DFT results

CSi3 (space group P3m1) / PBE / unit cell volume 119.4 Å³ / number of formula units Z 2
NaLi2Ag3C6 (space group R32) / HSE06 / unit cell volume (hexagonal axes) 670.2 Å³ / number of formula units Z 3
magnesium metasilicate (MgSiO3) (space group C2/m) / PBEsol / unit cell volume 200.5 Å³ / number of formula units Z 4
Ca4YScTe6 (space group C2/m) / MACE-MPA-0 (machine-learned potential) / unit cell volume (24 atoms) 731.8 Å³
Mo4S6TeSe (space group Pm) / rev-vdW-DF2 / unit cell volume 228.3 Å³ / number of atoms in the cell 12
Pb8SeS3Te4 (space group I4/mmm) / r2SCAN / unit cell volume 1005 Å³ / number of formula units Z 2
Ta2Zn3Al14Ge (space group I4/mmm) / r2SCAN / unit cell volume (Z = 6) 1886 Å³ / volume per atom 15.72 Å³
In2BrI (space group Amm2) / optB88-vdW / unit cell volume 292.6 Å³ / number of atoms in the cell 8